Calculated properties

At the SevenNet-l3i5 (machine-learned potential) level, Hf3TiNi4Ga2Bi2 in C2 shows a transverse speed of sound in a polycrystal of 1.787 km/s and an elastic Debye temperature of 226.6 K.
According to Stillinger-Weber (force field), Cd2Hg2SeTe3 in P1 has a transverse speed of sound in a polycrystal of 1.619 km/s and an elastic Debye temperature of 169.4 K.